First-principles data

MnCrF5 (space group C2/c)
functional: r²SCAN+U and HSE06
highest polar LO phonon frequency: 707 cm⁻¹

K2CaZr(C2O4)4·8H2O (space group I-4)
functional: r²SCAN and r²SCAN+rVV10
highest polar LO phonon frequency: 3665 cm⁻¹

Zr3TiO8 (space group I-42m)
functional: r²SCAN
highest polar LO phonon frequency: 799 cm⁻¹

CaGe(PO4)2 (space group C2/c)
functional: r²SCAN
highest polar LO phonon frequency: 1238 cm⁻¹

Tl2Ni(SO4)2·6H2O (space group P2_1/c)
functional: r²SCAN+U and HSE06
highest polar LO phonon frequency: 3518 cm⁻¹

glaserite-type Na3Fe(PO4)2
functional: r²SCAN+U and HSE06
highest polar LO phonon frequency: 1180 cm⁻¹

Sr3Y2Ge3O12 garnet
functional: r²SCAN
highest polar LO phonon frequency: 769 cm⁻¹

Ba4Lu6O13 (space group Iba2)
functional: r²SCAN
highest polar LO phonon frequency: 746 cm⁻¹

C6H15NO8 (space group P2_1)
functional: r²SCAN and r²SCAN+rVV10
highest polar LO phonon frequency: 3433 cm⁻¹

Sr5As3F (space group I4/mcm)
functional: r²SCAN and r²SCAN+rVV10
highest polar LO phonon frequency: 327 cm⁻¹

erniggliite (Tl2SnAs2S6)
functional: r²SCAN and r²SCAN+rVV10
highest polar LO phonon frequency: 406 cm⁻¹

Li8CeO6 (space group R-3)
functional: r²SCAN
highest polar LO phonon frequency: 725 cm⁻¹

K2S3 (space group Cmc21)
functional: r²SCAN and r²SCAN+rVV10
highest polar LO phonon frequency: 468 cm⁻¹

AgBi(SeO4)2 (space group I-4)
functional: r²SCAN
highest polar LO phonon frequency: 880 cm⁻¹

CaMoO3 (space group P21/c)
functional: r²SCAN+U and HSE06
highest polar LO phonon frequency: 717 cm⁻¹

melilite-type Gd2Be2GeO7
functional: r²SCAN and HSE06
highest polar LO phonon frequency: 1019 cm⁻¹